DFT results

| crystal | symmetry | theory | remark | result |
|---|---|---|---|---|
| MoNaCl6 | P42/m, #84 | r2SCAN+U+rVV10 | - | antiferromagnetic-to-paramagnetic transition temperature 3.2 K; mean-field transition temperature T_MF 11 K; Θ_CW -4.5 K; magnon energy bandwidth 7.5 meV; maximum spin-wave velocity 4.9 km/s |
| C4H12Co2N2O8P2 | P-1, #2 | r2SCAN+U+rVV10 | - | antiferromagnetic-to-paramagnetic transition temperature 5.3 K; mean-field transition temperature T_MF 19 K; Θ_CW -23 K; magnon energy bandwidth 3.0 meV; maximum spin-wave velocity 1.3 km/s |
| NiSe2O5 | C2/c | r2SCAN+U | - | antiferromagnetic-to-paramagnetic transition temperature 22 K; mean-field transition temperature T_MF 32 K; Θ_CW -24 K; magnon energy bandwidth 9.4 meV; maximum spin-wave velocity 4.1 km/s; minimum spin-wave velocity 2.1 km/s |
| V2CSe | P63/mmc | r²SCAN | The state that began with all its spins parallel has lost its moments, and lies 3.1 meV per spin above this order in r2SCAN, which is far less than parallel spins do in the model. So its spins don't follow the model, and none of these values can be relied on | antiferromagnetic-to-paramagnetic transition temperature 78 K; mean-field transition temperature T_MF 114 K; Θ_CW -114 K; magnon energy bandwidth 173 meV |
| RuPtO4 | Cmmm, #65 | r²SCAN | - | antiferromagnetic-to-paramagnetic transition temperature 174 K; mean-field transition temperature T_MF 400 K; Θ_CW -327 K; magnon energy bandwidth 149 meV; maximum spin-wave velocity 66 km/s |
| CoY2 | C2/m, #12 | r²SCAN | - | antiferromagnetic-to-paramagnetic transition temperature 433 K; mean-field transition temperature T_MF 572 K; Θ_CW 324 K |
| Cu2V3 | I4/mmm, #139 | r²SCAN | The state that began with all its spins parallel has lost its moments, and lies 36 meV per spin above this order in r2SCAN, which is far less than parallel spins do in the model. So its spins don't follow the model, and none of these values can be relied on | antiferromagnetic-to-paramagnetic transition temperature 457 K; mean-field transition temperature T_MF 872 K |
| Tl2TcBr4Cl2 | C2/m | r2SCAN+rVV10 | - | antiferromagnetic-to-paramagnetic transition temperature 23 K; mean-field transition temperature T_MF 37 K; Θ_CW -81 K; magnon energy bandwidth 10 meV; maximum spin-wave velocity 7.4 km/s; minimum spin-wave velocity 1.8 km/s |
| CaNi2P2O8 | R-3, #148 | r2SCAN+U | - | antiferromagnetic-to-paramagnetic transition temperature 13 K; mean-field transition temperature T_MF 23 K; Θ_CW -22 K; magnon energy bandwidth 5.9 meV; maximum spin-wave velocity 3.3 km/s; minimum spin-wave velocity 0.29 km/s |
| AgCo2Y2 | Cmmm, #65 | r²SCAN | - | antiferromagnetic-to-paramagnetic transition temperature 762 K; mean-field transition temperature T_MF 1520 K; Θ_CW 1110 K; magnon energy bandwidth 1370 meV; maximum spin-wave velocity 100 km/s |
| ScNiIO6 | P-31c, #163 | r²SCAN | - | antiferromagnetic-to-paramagnetic transition temperature 26 K; mean-field transition temperature T_MF 35 K; Θ_CW -33 K; magnon energy bandwidth 9.1 meV; maximum spin-wave velocity 5.8 km/s |
| NbRhNiO6 | P42nm, #102 | r²SCAN | - | antiferromagnetic-to-paramagnetic transition temperature 270 K; mean-field transition temperature T_MF 346 K; magnon energy bandwidth 155 meV; maximum spin-wave velocity 34 km/s; minimum spin-wave velocity 24 km/s |
| CuC10N4H4S4Cl2 | P-1, #2 | r2SCAN+rVV10 | - | antiferromagnetic-to-paramagnetic transition temperature 1.8 K; mean-field transition temperature T_MF 4.4 K; Θ_CW -4.4 K; magnon energy bandwidth 2.3 meV; maximum spin-wave velocity 2.0 km/s |
| FeSrF5 | P21/c, #14 | r2SCAN+U | - | antiferromagnetic-to-paramagnetic transition temperature 21 K; mean-field transition temperature T_MF 138 K; Θ_CW -139 K |
| Zn5Co2La | Immm, #71 | r²SCAN | - | antiferromagnetic-to-paramagnetic transition temperature 410 K; mean-field transition temperature T_MF 516 K; magnon energy bandwidth 333 meV; maximum spin-wave velocity 66 km/s |
| AlMn2O4 | Pnma, #62 | r2SCAN+U | - | antiferromagnetic-to-paramagnetic transition temperature 87 K; mean-field transition temperature T_MF 149 K; Θ_CW 107 K; magnon energy bandwidth 35 meV; maximum spin-wave velocity 1.1 km/s; minimum spin-wave velocity 0.41 km/s |